Calculated properties

r²SCAN+rVV10 run on CdInSbTe (space group #160) finished: conventional cell volume (hexagonal axes, Z = 3) = 421.4 Å³, volume per atom = 35.12 Å³
r²SCAN+rVV10+SOC run on Ga4Al2PSb5 (space group #156) finished: volume of the conventional unit cell (Z = 1) = 327.3 Å³
r2SCAN run on YAl4N5 (space group #186) finished: unit cell volume (Z = 2) = 229.4 Å³
PBEsol run on AlB4N5 (space group I-4m2) finished: cell volume = 133.8 Å³, number of atoms in the cell = 20
r²SCAN+rVV10 run on AuInTe (space group #156) finished: cell volume (Z = 1) = 74.22 Å³
r2SCAN run on AgZn2AlS4 (space group #121) finished: cell volume V = 325.9 Å³, number of atoms in the cell = 16
HSE06 run on MgLi2SiSe4 (space group #121) finished: cell volume = 373.6 Å³, number of formula units Z = 2
r2SCAN run on U2SbO2 (space group #139) finished: volume of the unit cell = 195.3 Å³, number of formula units Z = 2, volume per atom = 19.53 Å³
MACE-MPA-0 (machine-learned potential) run on CdZnTe2 (space group #156) finished: cell volume = 133.0 Å³, number of formula units Z = 1
r2SCAN run on LiMoO2 (space group P-1) finished: conventional cell volume = 147.2 Å³, number of formula units Z = 4
r2SCAN run on ordered In0.5Al0.5P0.75Sb0.125As0.125 (space group #8) finished: volume of the conventional unit cell = 777.6 Å³, number of atoms in the cell = 32
r2SCAN run on UPt2GaSi (space group #129) finished: unit cell volume (10 atoms) = 181.7 Å³, volume per atom = 18.17 Å³